When rhombohedral Y$_{4}$P$_{2}$Se (space group R$\bar{3}$m, No. 166) is calculated with r²SCAN+rVV10, the mean Bader basin volume V$_{Bader}$ of Y is 20.8 Å³, the mean Bader basin volume V$_{Bader}$ of P is 30.9 Å³ and the mean Bader basin volume V$_{Bader}$ of Se is 31.2 Å³.
When CuCoAs2O7 (space group P1) is calculated with r²SCAN+U, the mean Bader basin volume V$_{Bader}$ of Cu is 10.3 Å³, the mean Bader basin volume V$_{Bader}$ of Co is 9.4 Å³, the mean Bader basin volume V$_{Bader}$ of As is 7.5 Å³ and the mean Bader basin volume V$_{Bader}$ of O is 13.9 Å³.
When monoclinic RbLiZrTe$_{3}$ (space group P2$_{1}$/m, No. 11) is calculated with r²SCAN+rVV10, the mean Bader basin volume V$_{Bader}$ of Rb is 29.4 Å³, the mean Bader basin volume V$_{Bader}$ of Li is 3.8 Å³, the mean Bader basin volume V$_{Bader}$ of Zr is 15.3 Å³ and the mean Bader basin volume V$_{Bader}$ of Te is 48.3 Å³.
When monoclinic Ag$_{2}$ZnSiO$_{4}$ (space group Pc, No. 7) is calculated with DFT (r2SCAN), the mean Bader basin volume V$_{Bader}$ of Ag is 18.7 Å³, the mean Bader basin volume V$_{Bader}$ of Zn is 10.1 Å³, the mean Bader basin volume V$_{Bader}$ of Si is 2.8 Å³ and the mean Bader basin volume V$_{Bader}$ of O is 13.4 Å³.
We ran DFT (r2SCAN) on tetragonal Ba$_{2}$SrCaAu (space group P4/mmm, No. 123) and found that its mean Bader basin volume V$_{Bader}$ of Ba is 41.5 Å³, its mean Bader basin volume V$_{Bader}$ of Sr is 34.6 Å³, its mean Bader basin volume V$_{Bader}$ of Ca is 87.5 Å³ and its mean Bader basin volume V$_{Bader}$ of Au is 51.4 Å³.
When monoclinic AgPdSe$_{3}$ (space group C2/m, No. 12) is calculated with DFT (r2SCAN), the mean Bader basin volume V$_{Bader}$ of Ag is 20.7 Å³, the mean Bader basin volume V$_{Bader}$ of Pd is 16.8 Å³ and the mean Bader basin volume V$_{Bader}$ of Se is 24.0 Å³.
When tetragonal NiRh$_{2}$Zn (space group I$\bar{4}$m2, No. 119) is calculated with DFT (r2SCAN), the mean Bader basin volume V$_{Bader}$ of Ni is 11.0 Å³, the mean Bader basin volume V$_{Bader}$ of Rh is 14.9 Å³ and the mean Bader basin volume V$_{Bader}$ of Zn is 10.3 Å³.
We ran r²SCAN+U on cubic SrMn$_{4}$F$_{12}$ (space group Im$\bar{3}$m, No. 229) and found that its mean Bader basin volume V$_{Bader}$ of Sr is 15.7 Å³, its mean Bader basin volume V$_{Bader}$ of Mn is 8.6 Å³ and its mean Bader basin volume V$_{Bader}$ of F is 15.1 Å³.
When MgRh3Zn2 (space group P4/mmm) is calculated with DFT (r2SCAN), the mean Bader basin volume V$_{Bader}$ of Mg is 5.0 Å³, the mean Bader basin volume V$_{Bader}$ of Rh is 18.8 Å³ and the mean Bader basin volume V$_{Bader}$ of Zn is 10.7 Å³.
We ran DFT (r2SCAN) on TiMo2Cr (space group F-43m) and found that its mean Bader basin volume V$_{Bader}$ of Ti is 10.0 Å³, its mean Bader basin volume V$_{Bader}$ of Mo is 18.0 Å³ and its mean Bader basin volume V$_{Bader}$ of Cr is 13.4 Å³.
When triclinic C$_{14}$H$_{8}$N$_{6}$S$_{2}$ (space group P$\bar{1}$, No. 2) is calculated with r²SCAN+rVV10, the mean Bader basin volume V$_{Bader}$ of C is 9.5 Å³, the mean Bader basin volume V$_{Bader}$ of H is 6.5 Å³, the mean Bader basin volume V$_{Bader}$ of N is 15.8 Å³ and the mean Bader basin volume V$_{Bader}$ of S is 19.9 Å³.
When tetragonal Na$_{4}$MgIn$_{3}$ (space group P$\bar{4}$m2, No. 115) is calculated with DFT (r2SCAN), the mean Bader basin volume V$_{Bader}$ of Na is 10.4 Å³, the mean Bader basin volume V$_{Bader}$ of Mg is 16.6 Å³ and the mean Bader basin volume V$_{Bader}$ of In is 46.9 Å³.
When tetragonal Ti$_{3}$Fe$_{5}$ (space group P4/mmm, No. 123) is calculated with DFT (r2SCAN), the mean Bader basin volume V$_{Bader}$ of Ti is 10.2 Å³ and the mean Bader basin volume V$_{Bader}$ of Fe is 15.0 Å³.
When monoclinic AgSb (space group C2/m, No. 12) is calculated with DFT (r2SCAN), the mean Bader basin volume V$_{Bader}$ of Ag is 21.0 Å³ and the mean Bader basin volume V$_{Bader}$ of Sb is 27.8 Å³.
When NiAuF (space group Pmn21) is calculated with DFT (r2SCAN), the mean Bader basin volume V$_{Bader}$ of Ni is 10.6 Å³, the mean Bader basin volume V$_{Bader}$ of Au is 20.9 Å³ and the mean Bader basin volume V$_{Bader}$ of F is 11.8 Å³.
We ran DFT (r2SCAN) on cubic HfPdZnIn (space group F$\bar{4}$3m, No. 216) and found that its mean Bader basin volume V$_{Bader}$ of Hf is 14.7 Å³, its mean Bader basin volume V$_{Bader}$ of Pd is 20.8 Å³, its mean Bader basin volume V$_{Bader}$ of Zn is 16.1 Å³ and its mean Bader basin volume V$_{Bader}$ of In is 18.4 Å³.
We ran DFT (r2SCAN) on MoNi6Au (space group P4/mmm) and found that its mean Bader basin volume V$_{Bader}$ of Mo is 12.6 Å³, its mean Bader basin volume V$_{Bader}$ of Ni is 10.9 Å³ and its mean Bader basin volume V$_{Bader}$ of Au is 17.0 Å³.
When monoclinic BiTi$_{2}$Se$_{6}$ (space group C2/m, No. 12) is calculated with r²SCAN+rVV10, the mean Bader basin volume V$_{Bader}$ of Ti is 9.7 Å³, the mean Bader basin volume V$_{Bader}$ of Bi is 22.1 Å³ and the mean Bader basin volume V$_{Bader}$ of Se is 30.1 Å³.
When PdAg2Zn6 (space group P-62m) is calculated with DFT (r2SCAN), the mean Bader basin volume V$_{Bader}$ of Pd is 17.4 Å³, the mean Bader basin volume V$_{Bader}$ of Ag is 17.9 Å³ and the mean Bader basin volume V$_{Bader}$ of Zn is 13.6 Å³.
When triclinic AlGe (space group P$\bar{1}$, No. 2) is calculated with DFT (r2SCAN), the mean Bader basin volume V$_{Bader}$ of Al is 9.8 Å³ and the mean Bader basin volume V$_{Bader}$ of Ge is 32.5 Å³.
We ran r²SCAN+rVV10 on SnGe2Se6 (space group C2/c) and found that its mean Bader basin volume V$_{Bader}$ of Sn is 21.1 Å³, its mean Bader basin volume V$_{Bader}$ of Ge is 15.7 Å³ and its mean Bader basin volume V$_{Bader}$ of Se is 33.3 Å³.
We ran DFT (r2SCAN) on Y7AsP5 (space group Cmcm) and found that its mean Bader basin volume V$_{Bader}$ of Y is 16.8 Å³, its mean Bader basin volume V$_{Bader}$ of As is 38.4 Å³ and its mean Bader basin volume V$_{Bader}$ of P is 31.1 Å³.
When ReO3-type uranium trioxide is calculated with DFT (r2SCAN), the mean Bader basin volume V$_{Bader}$ of U is 14.5 Å³ and the mean Bader basin volume V$_{Bader}$ of O is 17.2 Å³.
We ran r²SCAN+rVV10 on monoclinic Rb$_{3}$La$_{2}$NpTe$_{6}$ (space group C2/m, No. 12) and found that its mean Bader basin volume V$_{Bader}$ of Rb is 30.1 Å³, its mean Bader basin volume V$_{Bader}$ of La is 23.9 Å³, its mean Bader basin volume V$_{Bader}$ of Np is 24.4 Å³ and its mean Bader basin volume V$_{Bader}$ of Te is 52.7 Å³.
When monoclinic La$_{4}$SiAsS$_{2}$ (space group P2/m, No. 10) is calculated with r²SCAN+rVV10, the mean Bader basin volume V$_{Bader}$ of La is 23.1 Å³, the mean Bader basin volume V$_{Bader}$ of Si is 34.9 Å³, the mean Bader basin volume V$_{Bader}$ of As is 34.3 Å³ and the mean Bader basin volume V$_{Bader}$ of S is 30.2 Å³.
When monoclinic NaVH$_{3}$BP$_{2}$O$_{10}$ (space group C2/c, No. 15) is calculated with r²SCAN+U, the mean Bader basin volume V$_{Bader}$ of Na is 8.7 Å³, the mean Bader basin volume V$_{Bader}$ of V is 7.9 Å³, the mean Bader basin volume V$_{Bader}$ of H is 1.7 Å³, the mean Bader basin volume V$_{Bader}$ of B is 1.1 Å³, the mean Bader basin volume V$_{Bader}$ of P is 2.8 Å³ and the mean Bader basin volume V$_{Bader}$ of O is 14.8 Å³.
We ran r²SCAN+rVV10 on Ba3AlS4Cl (space group Pnma) and found that its mean Bader basin volume V$_{Bader}$ of Ba is 26.5 Å³, its mean Bader basin volume V$_{Bader}$ of Al is 4.7 Å³, its mean Bader basin volume V$_{Bader}$ of S is 32.6 Å³ and its mean Bader basin volume V$_{Bader}$ of Cl is 31.5 Å³.
We ran DFT (r2SCAN) on monoclinic Ti$_{2}$NiPtGe$_{2}$ (space group Pm, No. 6) and found that its mean Bader basin volume V$_{Bader}$ of Ti is 10.3 Å³, its mean Bader basin volume V$_{Bader}$ of Ni is 15.6 Å³, its mean Bader basin volume V$_{Bader}$ of Pt is 23.7 Å³ and its mean Bader basin volume V$_{Bader}$ of Ge is 18.6 Å³.
When BaZn2Ga6 (space group P4/mmm) is calculated with DFT (r2SCAN), the mean Bader basin volume V$_{Bader}$ of Ba is 27.0 Å³, the mean Bader basin volume V$_{Bader}$ of Zn is 19.3 Å³ and the mean Bader basin volume V$_{Bader}$ of Ga is 19.3 Å³.
When YPt2Zn5 (space group Immm) is calculated with DFT (r2SCAN), the mean Bader basin volume V$_{Bader}$ of Y is 15.9 Å³, the mean Bader basin volume V$_{Bader}$ of Pt is 23.9 Å³ and the mean Bader basin volume V$_{Bader}$ of Zn is 14.7 Å³.
When Y6PdAu5 (space group Cmmm) is calculated with DFT (r2SCAN), the mean Bader basin volume V$_{Bader}$ of Y is 15.6 Å³, the mean Bader basin volume V$_{Bader}$ of Pd is 28.0 Å³ and the mean Bader basin volume V$_{Bader}$ of Au is 30.4 Å³.
When orthorhombic SrMg$_{6}$Zn$_{6}$ (space group Immm, No. 71) is calculated with DFT (r2SCAN), the mean Bader basin volume V$_{Bader}$ of Sr is 20.1 Å³, the mean Bader basin volume V$_{Bader}$ of Mg is 8.6 Å³ and the mean Bader basin volume V$_{Bader}$ of Zn is 28.4 Å³.